First-principles data

| formula | theory | remark | result |
|---|---|---|---|
| Fm-3m ZrO2(111) on R-3m GeSb2Te4(0001) | r2SCAN+rVV10 with HSE06 band edges | - | VBO (ZrO2 relative to GeSb2Te4) -2.92 eV |
| hexagonal BaAgSb(10-12) on monoclinic B4C(010) | r2SCAN+rVV10 with HSE06 band edges | - | VBO (BaAgSb relative to B4C) 1.71 eV; CBO (BaAgSb relative to B4C) -1.72 eV |
| Pm-3m RbCaF3(100) on P4/nmm SnO(001) | r2SCAN+rVV10 with HSE06 band edges | - | VBO (RbCaF3 relative to SnO) -4.53 eV; CBO (RbCaF3 relative to SnO) 3.94 eV |
| cubic BaSe(100) on cubic ZnTe(110) | r2SCAN+rVV10 with HSE06 band edges | - | VBO (BaSe relative to ZnTe) -0.694 eV; CBO (BaSe relative to ZnTe) -0.0601 eV |
| Fdd2 Sr3As4(110) on I4/m Ba2CaWO6(001) | r2SCAN+rVV10 with HSE06 band edges | - | VBO (Sr3As4 relative to Ba2CaWO6) 3.12 eV; CBO (Sr3As4 relative to Ba2CaWO6) 0.000890 eV |
| hexagonal Na3As(10-10) on triclinic Ca2V2O7(001) | r2SCAN+rVV10 with HSE06 band edges | - | VBO (Na3As relative to Ca2V2O7) 3.59 eV; CBO (Na3As relative to Ca2V2O7) -0.20 eV |
| tetragonal TeO2(110) on tetragonal CaGeN2(110) | r2SCAN+rVV10 with HSE06 band edges | - | VBO (TeO2 relative to CaGeN2) -1.58 eV; CBO (TeO2 relative to CaGeN2) -1.47 eV |
| orthorhombic ZrO2(100) on SiO2(001) (P4_32_12) | r2SCAN+rVV10 with HSE06 band edges | - | VBO (ZrO2 relative to SiO2) 0.41 eV; CBO (ZrO2 relative to SiO2) -1.68 eV |
| orthorhombic LiC(011) on cubic Mg3NF3(100) | r2SCAN+rVV10 with HSE06 band edges | - | VBO (LiC relative to Mg3NF3) -0.790 eV; CBO (LiC relative to Mg3NF3) -1.63 eV |
| tetragonal SeO2(100) on cubic SrCl2(111) | r2SCAN+rVV10 with HSE06 band edges | - | VBO (SeO2 relative to SrCl2) -0.629 eV; CBO (SeO2 relative to SrCl2) -2.26 eV |
| cubic Ag2O(110) on rhombohedral AlF3(10-14) | r2SCAN+rVV10 with HSE06 band edges | - | VBO (Ag2O relative to AlF3) 9.18 eV; CBO (Ag2O relative to AlF3) -0.53 eV |
| F-43m CdTe(110) on P-4m2 CdZnTe2(112) [zincblende (110)], fit 2 | r2SCAN+rVV10 | not checked against measurements | VBO (CdTe relative to CdZnTe2) -0.09 eV; CBO (CdTe relative to CdZnTe2) -0.28 eV |